LaCo (I41/amd, No. 141) | DFT (r2SCAN) | unit-cell volume 395.0 Å³ | number of atoms in the cell 16
CuHg2GaTe4 (I-42m, No. 121) | SevenNet-0 (machine-learned potential) | unit-cell volume 515.3 Å³ | number of formula units Z 2
ZrNbV2N4 (Pmm2, No. 25) | DFT (r2SCAN) | unit cell volume (Z = 1) 79.25 Å³
LuIr2BeSi (I4mm, No. 107) | DFT (r2SCAN) | volume of the unit cell (Z = 2) 152.3 Å³
ZrTe2 (P-3m1, No. 164) | PBE+D3(BJ) | cell volume (3 atoms) 85.08 Å³
NaV2O4 (Ama2) | r2SCAN+U | volume of the unit cell (28 atoms) 280.0 Å³
SnSeS (P1, No. 1) | MACE-MPA-0+D3(BJ) (machine-learned potential) | cell volume 214.3 Å³ | number of atoms in the cell 9 | volume per atom 23.81 Å³
Li2O (Fm-3m, No. 225) | revPBE | volume of the conventional unit cell 105.9 Å³ | number of formula units Z 4
Pd (Fm-3m) | optB88-vdW | unit cell volume (4 atoms) 61.18 Å³
LaPdCu4 (P-6m2, No. 187) | DFT (r2SCAN) | volume of the unit cell (Z = 1) 96.72 Å³ | volume per atom 16.12 Å³
SrMn3I8 (R-3m) | r2SCAN+U+rVV10 | conventional cell volume (hexagonal axes) 1329 Å³ | number of formula units Z 3
Na2BeGeSe4 (I-4, No. 82) | hybrid DFT (HSE06) | cell volume 389.3 Å³ | number of atoms in the cell 16
Tl2In3P3S3 (Pm, No. 6) | PET-OMAD-S+D3(BJ) (machine-learned potential) | volume of the conventional unit cell (11 atoms) 282.7 Å³
Na3LiH8O4Cl4 (C2/m, No. 12) | DFT (r2SCAN) | unit cell volume (40 atoms) 525.6 Å³ | volume per atom 13.14 Å³
Al2Se3 (Cc, No. 9) | SOGGA | conventional cell volume 482.7 Å³ | number of formula units Z 4
Sr2PtCd3Ga4 (P-4m2, No. 115) | DFT (r2SCAN) | cell volume V 227.8 Å³ | number of atoms in the cell 10